Computed values

Crystal  Space group  Functional  Result
CaYAuZn  No. 216  r2SCAN  unit cell volume 367.7 Å³; number of formula units Z 4
reidite (zirconium orthosilicate)  -  PBE  cell volume V (Z = 4) 241.7 Å³
Rb₂MgClBr₃  No. 71  HSE06  unit cell volume (14 atoms) 463.7 Å³
NbNi₂Si₃  No. 115  r2SCAN  unit-cell volume (6 atoms) 85.00 Å³
MnPd₃Pt₄  No. 139  r2SCAN  volume of the unit cell 240.2 Å³; number of formula units Z 2
Sb₂TeS₂  No. 160  r²SCAN+rVV10  cell volume V (hexagonal axes, Z = 3) 404.2 Å³
NbRuRhAl  I-4m2  LDA  conventional cell volume (Z = 2) 113.9 Å³; volume per atom 14.23 Å³
Ba₂CaCoFe₂F₁₄  No. 15  r²SCAN+U  cell volume 1090 Å³; number of atoms in the cell 80